Computed values

Sc2AlSi2 in P4/mbm, Si 2p level, reference: silicon, in space group 227
functional: DFT (r2SCAN)
binding energy from the Fermi level: 98.68 eV
binding energy shift: -0.11 eV
initial state part of the shift: 0.20 eV
screening part of the shift: -0.31 eV

Ir3Si4 in Pnma, Si 2p core level, reference: silicon, in space group 227
functional: DFT (r2SCAN)
binding energy from the Fermi level: 99.92 eV
binding energy shift: 1.13 eV
initial state part of the shift: 1.28 eV
screening part of the shift: -0.15 eV